{"formula": "fcc thorium", "xc": "PBEsol with spin–orbit coupling", "electron phonon coupling lambda": 0.48, "superconducting temperature [K]": 0.58, "superconducting temperature anisotropic [K]": 0.63, "superconducting temperature by McMillan's formula [K]": 0.64, "superconducting temperature by Allen and Dynes formula [K]": 0.65, "superconducting gap [meV]": 0.088, "experiment": "superconducting temperature = 1.37 K (zero field)"}
{"formula": "LaPtIn", "sg": "P-62m", "xc": "PBEsol with spin–orbit coupling", "electron phonon coupling lambda": 0.43, "three lowest branches share of lambda [%]": 20, "superconducting temperature [K]": 0.33, "superconducting temperature anisotropic [K]": 0.34, "superconducting temperature by McMillan's formula [K]": 0.38, "superconducting temperature by Allen and Dynes formula [K]": 0.39}
{"formula": "Ti4C3N", "sg": "Pm-3m", "xc": "r²SCAN", "electron phonon coupling lambda": 0.36, "three lowest branches share of lambda [%]": 21, "superconducting temperature [K]": 0.32, "superconducting temperature anisotropic [K]": 0.42, "superconducting temperature by McMillan's formula [K]": 0.37, "superconducting temperature by Allen and Dynes formula [K]": 0.38}
{"formula": "LaZnSn", "sg": "P6_3/mmc", "xc": "r²SCAN", "electron phonon coupling lambda": 0.11, "three lowest branches share of lambda [%]": 13, "superconducting temperature [K]": 0.00, "superconducting temperature anisotropic [K]": 0.00, "Sommerfeld coefficient with phonon enhancement [mJ/(K² mol of formula units)]": 1.2, "states of both spins at Fermi level [per eV per atom]": 0.15}
{"formula": "YRh4Si2", "sg": "Pnma", "xc": "PBEsol", "electron phonon coupling lambda": 0.27, "three lowest branches share of lambda [%]": 13, "superconducting temperature [K]": 0.00, "superconducting temperature anisotropic [K]": 0.00, "Sommerfeld coefficient with phonon enhancement [mJ/(K² mol of formula units)]": 7.9, "states of both spins at Fermi level [per eV per atom]": 0.38}
{"formula": "Sr2PdPt3Al4", "sg": "P-4m2", "xc": "r²SCAN", "electron phonon coupling lambda": 0.44, "three lowest branches share of lambda [%]": 40, "superconducting temperature [K]": 0.31, "superconducting temperature anisotropic [K]": 0.35, "superconducting temperature by McMillan's formula [K]": 0.40, "superconducting temperature by Allen and Dynes formula [K]": 0.40}
{"formula": "titanium phosphide", "sg": "P6_3/mmc", "xc": "r²SCAN", "electron phonon coupling lambda": 0.18, "three lowest branches share of lambda [%]": 15, "superconducting temperature [K]": 0.00, "superconducting temperature anisotropic [K]": 0.00, "Sommerfeld coefficient with phonon enhancement [mJ/(K² mol of formula units)]": 2.2, "states of both spins at Fermi level [per eV per atom]": 0.39}
{"formula": "MnPt5", "sg": "Cmmm", "xc": "PBEsol", "electron phonon coupling lambda (carriers by spin, minority)": 0.33, "transport electron phonon coupling (carriers by spin, minority)": 0.35}
{"formula": "TbNiAl", "sg": "P-62m", "xc": "r²SCAN", "electron phonon coupling lambda": 0.50, "three lowest branches share of lambda [%]": 25, "superconducting temperature without 4f moments [K]": 1.0, "superconducting temperature anisotropic without 4f moments [K]": 1.1, "superconducting temperature by McMillan's formula without 4f moments [K]": 1.2, "superconducting temperature by Allen and Dynes formula without 4f moments [K]": 1.2}
{"formula": "ErPdAl", "sg": "Pnma", "xc": "r²SCAN", "electron phonon coupling lambda": 0.33, "three lowest branches share of lambda [%]": 26, "superconducting temperature without 4f moments [K]": 0.00, "superconducting temperature anisotropic without 4f moments [K]": 0.00, "Sommerfeld coefficient with phonon enhancement [mJ/(K² mol of formula units)]": 3.7, "states of both spins at Fermi level [per eV per atom]": 0.39}
{"formula": "SrAuIn2Ge", "sg": "I4mm", "xc": "PBEsol with spin–orbit coupling", "electron phonon coupling lambda": 0.33, "three lowest branches share of lambda [%]": 35, "superconducting temperature [K]": 0.00, "superconducting temperature anisotropic [K]": 0.00, "Sommerfeld coefficient with phonon enhancement [mJ/(K² mol of formula units)]": 3.7, "states of both spins at Fermi level [per eV per atom]": 0.24}
{"formula": "Rh5Zn4Ga", "sg": "P4/mmm", "xc": "r²SCAN", "electron phonon coupling lambda": 0.16, "three lowest branches share of lambda [%]": 28, "superconducting temperature [K]": 0.00, "superconducting temperature anisotropic [K]": 0.00, "Sommerfeld coefficient with phonon enhancement [mJ/(K² mol of formula units)]": 10, "states of both spins at Fermi level [per eV per atom]": 0.38}